DFT results

Within HSE06, Cu7YO12 in Im-3 is found to have a theoretical E_g^dir of 2.06 eV. Within r²SCAN+U, YScNpO6 in P-31c is found to have a theoretical E_g^dir of 2.77 eV and a theoretical band gap in the presence of spin-orbit coupling of 2.50 eV. HfMo2O8 (hafnium molybdate) in Pmn21 was studied in HSE06, where its theoretical E_g^dir equals 4.92 eV. Within HSEsol, monazite-type strontium selenate is found to have a theoretical E_g^dir of 6.14 eV. CdCa3Cl8 in R-3m was studied in HSE06, where its theoretical E_g^dir equals 5.21 eV and its theoretical band gap in the presence of spin-orbit coupling equals 5.20 eV. Within HSE06, SrPtO3 in Cmcm is found to have a theoretical E_g^dir of 2.89 eV, a calculated density of 8.91 g/cm³ and a decomposition energy (negative if stable) of 21 meV/atom. Rb2TiO3 (rubidium metatitanate) in Cmce was studied in HSE06, where its theoretical E_g^dir equals 5.64 eV and its theoretical band gap in the presence of spin-orbit coupling equals 5.62 eV. BaHfB2O6 in R-3c was studied in GW (G0W0@r²SCAN), where its theoretical E_g^dir equals 7.75 eV, its Z(VBM) equals 0.79, its quasiparticle renormalization factor Z at the CBM equals 0.85, its theoretical band gap in the presence of spin-orbit coupling equals 7.73 eV and its theoretical minimum direct band gap with spin-orbit coupling equals 7.73 eV. Within r²SCAN, Cu2BiGdO2S2 in P4mm is found to have a theoretical E_g^dir of 1.06 eV and a theoretical band gap in the presence of spin-orbit coupling of 0.81 eV. WLu2O6 in P212121 was studied in HSE06, where its theoretical E_g^dir equals 5.01 eV, its theoretical band gap in the presence of spin-orbit coupling equals 4.89 eV and its theoretical minimum direct band gap with spin-orbit coupling equals 4.89 eV. VHgSbCl6 in P312 was studied in HSE06, where its theoretical E_g^dir equals 1.47 eV and its theoretical band gap in the presence of spin-orbit coupling equals 1.43 eV. Within r²SCAN, YMg2PaS6 in R3 is found to have a theoretical E_g^dir of 2.16 eV and a theoretical band gap in the presence of spin-orbit coupling of 1.96 eV. Within HSE06+D3, Ca10Ge16B6O51 in Pba2 is found to have a theoretical E_g^dir of 5.18 eV. Within r²SCAN+rVV10, C13H20BrNO2 in P-1 is found to have a theoretical E_g^dir of 3.03 eV. VTiLiSe4 in Cm was studied in HSE06, where its theoretical E_g^dir equals 0.56 eV. C26H20B2Br2N4O4 in P-1 was studied in HSE06, where its theoretical E_g^dir equals 1.86 eV and its theoretical band gap in the presence of spin-orbit coupling equals 1.85 eV. Within HSE06, corrected for spin-orbit coupling, Rb3Sb2Br9 in P-3m1 is found to have a theoretical E_g^dir of 2.38 eV. Measurements on it find an optical gap of 2.48 eV. Cd2BiSbO6 in R3 was studied in r²SCANh, where its theoretical E_g^dir equals 3.62 eV, its theoretical band gap in the presence of spin-orbit coupling equals 3.07 eV, its calculated density equals 7.91 g/cm³ and its decomposition energy (negative if stable) equals 29 meV/atom. BeAs2 in I4122 was studied in HSE06, where its theoretical E_g^dir equals 1.63 eV. Within r²SCAN+rVV10, OsRuS4 in P21/c is found to have a theoretical E_g^dir of 0.77 eV and a theoretical band gap in the presence of spin-orbit coupling of 0.31 eV. PtZnF5 in C2/c was studied in HSE06, where its theoretical E_g^dir equals 2.90 eV. LiAcI4 in C2/m was studied in HSE06, where its theoretical E_g^dir equals 3.49 eV, its theoretical band gap in the presence of spin-orbit coupling equals 3.09 eV and its theoretical minimum direct band gap with spin-orbit coupling equals 3.27 eV. Within HSE06, BaCu2F6 in P21/m is found to have a theoretical E_g^dir of 4.76 eV. Within HSE06, AuCaO2 in C2/m is found to have a theoretical E_g^dir of 2.45 eV, a theoretical band gap in the presence of spin-orbit coupling of 2.23 eV and a theoretical minimum direct band gap with spin-orbit coupling of 2.37 eV. Mg4GeSi in R-3m was studied in HSE06, where its theoretical E_g^dir equals 1.32 eV and its theoretical band gap in the presence of spin-orbit coupling equals 0.48 eV. CdSb2 in P43212 was studied in r²SCAN+rVV10, where its theoretical E_g^dir equals 0.88 eV and its theoretical band gap in the presence of spin-orbit coupling equals 0.83 eV. Within HSE06+D3, PdSiTe2 in I-42d is found to have a theoretical E_g^dir of 0.42 eV, a calculated density of 6.27 g/cm³ and a decomposition energy (negative if stable) of 312 meV/atom. Within HSE06, SmSrSbS4 in Pnma (remark: 4f levels left out) is found to have a theoretical E_g^dir of 2.12 eV and a theoretical band gap in the presence of spin-orbit coupling of 1.97 eV. PaRbS3 in Pm-3m was studied in HSE06, where its theoretical E_g^dir equals 2.13 eV, its theoretical band gap in the presence of spin-orbit coupling equals 1.89 eV and its theoretical minimum direct band gap with spin-orbit coupling equals 1.89 eV. AlZnCuTe3 in Cm was studied in HSE06, where its theoretical E_g^dir equals 1.82 eV and its theoretical band gap in the presence of spin-orbit coupling equals 1.64 eV. Within HSE06, NpBi2Tl2S6 in C2/m is found to have a theoretical E_g^dir of 2.29 eV. Within HSE06, CaNiF4 in C2/c is found to have a theoretical E_g^dir of 6.16 eV.